Calculated properties

* Mn5Ni8Sn3 (space group R-3m): r²SCAN plasma frequency 5.06 eV, rms Fermi velocity 4.85 ×10⁵ m/s, resistivity times mean free path 11.8 ×10⁻¹⁶ Ω m², lowest plasma frequency 4.47 eV, highest plasma frequency 5.33 eV, resistivity times mean free path along best axis 10.9 ×10⁻¹⁶ Ω m²
* beta-MoNi4: r²SCAN percent change of axes for 1 percent of volume (a) 0.34, percent change of axes for 1 percent of volume (c) 0.31
* Ti3Bi (space group Cmcm), (001) face: r²SCAN surface energy 1.19 J/m2
* AuSnAs (space group C2), electrons: r2SCAN with spin–orbit coupling (remark: The undoped crystal's own electrons and holes change the coefficient by 10 μV/K or more up to 10¹⁹ per cm³ at 300 K, up to 10²⁰ at 600 K and up to 10²⁰ at 900 K, and the second set's often at heavier doping and lower temperature too. Those values hang on the gap, and on giving electrons and holes the same relaxation time. r2SCAN usually makes a gap too narrow. HSE06 gives these bands a gap of 0.14 eV) Seebeck coefficient at 600 K (doping 1e+18 per cm³) -51 μV/K, Seebeck coefficient at 600 K (doping 1e+19 per cm³) -96 μV/K, Seebeck coefficient at 600 K (doping 1e+20 per cm³) -188 μV/K, Seebeck coefficient at 600 K (doping 1e+21 per cm³) -78 μV/K
* In4Te3(010) [Pnnm]/ZnS(110) [F-43m] stack: r2SCAN+rVV10 work of separation 0.202 J/m², shortest distance across 2.77 Å, interface dipole -0.371 eV
* K2NaErBr6 (space group P21/c): r2SCAN+rVV10 (remark: 4f levels left out) energy above hull 0.0 meV/atom, density 3.93 g/cm³
* In3AlP3As (space group Cm): HSE06 volume 24.9 Å³/atom
* EuZr(BO3)2 (space group R-3): r²SCAN field gradient Vzz (Eu) -4.12 ×10²¹ V/m², field gradient's asymmetry (Eu) 0.00, quadrupole coupling size (Eu) 89.9 MHz, highest NQR line (Eu) 27.0 MHz, field gradient Vzz (Zr) -1.95 ×10²¹ V/m², field gradient's asymmetry (Zr) 0.00
* Rh4AgGa5 (space group P4/mmm): r²SCAN electrons per atom (filled shells, Ga 4p) 2.1, band centre from the Fermi level (filled shells, Ga 4p) -4.76 eV
* K2InBiCl6 (space group R3), +2.25% [11-20]/[0001] shear strain: PBEsol (remark: without LO-TO splitting) highest zone-center phonon frequency 238 cm-1
* K3MnCl7 (space group P4/mbm): r2SCAN+U+rVV10 Neel temperature 38 K, mean field temperature 56 K, Curie Weiss temperature 42 K, magnon bandwidth 18 meV, fastest magnon speed 2.3 km/s, slowest magnon speed 1.2 km/s
* C6H10EuN3O11P2 (space group C2/c): r2SCAN+rVV10 calculated band gap 0.59 eV
* CaLa2Cu (space group Cmcm): r²SCAN interband ε2 (3 eV) 6.5, interband ε2 (5 eV) 4.0
* BaSrLaBiO6 (space group P-1), (001) surface, ending in 2 O over LaBi, from the bulk band edges: r²SCAN surface ionization energy 5.38 eV
* Hf2CoN (space group Cmcm): PBEsol (remark: without LO-TO splitting) highest zone-center phonon frequency 507 cm-1
* AgTeF6 (space group P-31c): r²SCAN nearest neighbours (Te–F) 1.98 Å, nearest neighbours (Ag–F) 2.34 Å
* Hf3NbV8 (space group Cm), neutral v_V (site 2 of 4), cell size N_atoms = 36: BEEF-vdW density of states within about 0.4 eV of the Fermi level 1.508 states/eV per atom
* ScIn2CrO6 (space group R3), T/K = 600: r2SCAN+U median free path (heat carriers) 41 nm, median speed (heat carriers) 3.5 km/s, median lifetime (heat carriers) 9.4 ps
* MnTiV4O12 (space group C2): r2SCAN with spin–orbit coupling spin magnetisation 0.33 T
* Ca3Cu2Br8 (space group C2/m): HSE06 calculated band gap 4.09 eV
* KNbH2Cl8 (space group P-1): r2SCAN+rVV10 formation energy -1.40 eV/atom
* Sr2CaAu (space group Cmcm): r²SCAN reflectance (450 nm) 59 %, reflectance (550 nm) 68 %, reflectance (633 nm) 68 %, reflectance (650 nm) 68 %
* CaTi2Pt2 (space group I4/mmm): PBEsol lowest optical phonon at the zone centre (negative if imaginary) 109.0 cm⁻¹
* 3C-SiC(001)–Ba interface: r2SCAN with HSE06 band edges (remark: this method failed its lab check) electron barrier 0.98 eV, hole barrier 1.24 eV
* SrMg2Sb2(10-11) [P-3m1]/BeSiN2(100) [Pna21] stack: r2SCAN+rVV10 work of separation 1.30 J/m², shortest distance across 1.99 Å, interface dipole -1.19 eV
* Ba6BiTe2At3 (space group C2/m): r2SCAN+rVV10 electrons per atom (filled shells, Ba 5p) 5.9, band centre from the Fermi level (filled shells, Ba 5p) -15.09 eV, electrons per atom (filled shells, Bi 6s) 1.8, band centre from the Fermi level (filled shells, Bi 6s) -10.57 eV, electrons per atom (filled shells, Bi 6p) 5.0, band centre from the Fermi level (filled shells, Bi 6p) -2.08 eV
* CaZr2Zn6 (space group P6/mmm): r²SCAN states at the Fermi level per eV per atom of its element (Ca 3d) 0.47, states at the Fermi level per eV per atom of its element (Zr 4d) 0.82, states at the Fermi level per eV per atom of its element (Zn 3d) 0.009
* Ag2Mn(BO3)2 (space group R-3): r2SCAN+U highest phonon frequency 1307 cm-1, highest longitudinal phonon frequency at gamma 1267 cm-1, mean phonon frequency 472 cm-1, Debye temperature of the mean phonon frequency 906 K, widest phonon gap 210 cm-1, zero point energy 87.8 meV/atom
* Y2NiCu (space group P21/m): r²SCAN colour CIELAB (L*) 79, colour CIELAB (a*) 0.00, colour CIELAB (b*) 3, colour CIELAB (C*) 3
* FrCuO2 (space group Cmcm), (100) face, 13.7 Å slab: HSE06 surface energy 0.17 J/m2
* LaYO2(CN2) (space group P3m1): r²SCAN powder d 1.17 pm/V, largest d with pump and harmonic polarised alike 1.56 pm/V, Miller ratio 0.048 pm/V
* AgSn2 (space group I4/mcm): PBEsol calculated band gap 0.00 eV